r2SCAN gives MgCu4P2 (space group R-3m) a volume per atom of 13.7 Å³ per atom. r2SCAN gives NbSiC (space group P4/nmm) a volume per atom of 11.9 Å³ per atom. r2SCAN+rVV10 gives Pd2IBrCl2 (space group P1) a volume per atom of 25.3 Å³ per atom. CHGNet 0.3.0 (machine-learned potential) predicts that Ba2LaTaO6 (space group R-3) has a volume per atom of 16.6 Å³ per atom.